Calculated properties

formula; symmetry; case; theory; volume [A^3/atom]
tetragonal LaYZn2As2O2; No. 99; (1+1) SL; PBEsol; 17.6